DFT results

Task: estimate the GGA-PBEsol result for BaCaPI [#160].
Answer: softest optical mode frequency at q = 0 (negative if unstable) 59.26 1/cm, average lattice thermal conductivity at 300 K 1.679 W/(m K), lattice thermal conductivity κ$_{⊥}$ (normal to c) at 300 K 1.924 W/(m K), lattice thermal conductivity κ$_{L}$ along c at 300 K 1.189 W/(m K) and Tr(κ$_{L}$)/3 at 300 K with zero isotopic mass variance 1.683 W/(m K)

Task: estimate the HSE result for LaTaO4 [Cmc21].
Answer: calculated energy gap 4.97 eV

Task: estimate the r²SCAN result for MgSn(BO3)2 [R-3].
Answer: conduction-band effective mass 0.72 m_e

Task: estimate the SOGGA result for ordered In$_{0.2}$Al$_{0.8}$As$_{0.2}$Sb$_{0.8}$ [#160].
Answer: softest optical mode frequency at q = 0 (negative if unstable) 28.22 1/cm

Q: What does PBE0 give for a Ca–vacancy defect pair (Ca$_\text{Zr}$–V$_\text{O}$) in baddeleyite (ZrO$_{2}$)?
A: The complex binding energy (Ca$_\text{Zr}^{2-}$ + V$_\text{O}^{2+}$ → (Ca$_\text{Zr}$–V$_\text{O}$)$^{0}$, energy released on pairing) is 1.46 eV, the complex binding energy (Ca$_\text{Zr}^{2-}$ + V$_\text{O}^{+}$ → (Ca$_\text{Zr}$–V$_\text{O}$)$^{-}$, energy released on pairing) is 0.88 eV and the complex binding energy (Ca$_\text{Zr}^{2-}$ + V$_\text{O}^{0}$ → (Ca$_\text{Zr}$–V$_\text{O}$)$^{2-}$, energy released on pairing) is 0.06 eV.

Task: estimate the G₀W₀@r2SCAN, before the exciton result for La$_{2}$NI$_{3}$ [#2].
Answer: calculated G₀W₀ quasiparticle gap (excitonic effects neglected) 4.46 eV

Q: What does LDA+U give for BaZrP2O8 [P-3m1]?
A: The volume per atom is 14.4 Å^3/atom.

Task: estimate the r²SCAN result for AcNpTiO6 [P312].
Answer: conduction-band effective mass 5.60 m_e

Q: What does r²SCAN give for Sr$_{3}$Tm$_{2}$Ge$_{3}$O$_{12}$ garnet?
A: The minimum Grüneisen parameter of zone-center modes above 50 cm⁻¹ is 0.43, the mode Grüneisen parameter γ$_{i}$ for the highest zone-centre optical mode is 0.77, the pressure coefficient dν/dP of the highest optical mode at Γ is 5.12 cm⁻¹ per GPa, the ω$_{max}$(Γ) without LO-TO splitting is 795 1/cm, the pressure coefficient of the highest-frequency Raman-active mode is 5.12 cm⁻¹ per GPa and the bulk modulus K under hydrostatic loading is 119 GPa.

Q: What does r²SCAN give for KBaTaO4 [I4mm]?
A: The NN Ta–O separation is 1.91 Å, the NN Ba–O separation is 2.68 Å and the NN K–O separation is 2.75 Å.

Q: What does r²SCAN give for NiSrIO6 [C2]?
A: The NN I–O separation is 1.85 Å, the NN Ni–O separation is 1.87 Å and the NN Sr–O separation is 2.52 Å.

Q: What does r²SCAN give for CsH$_{3}$As$_{4}$O$_{12}$ [#1]?
A: The enthalpy of formation is -1.33 eV per atom.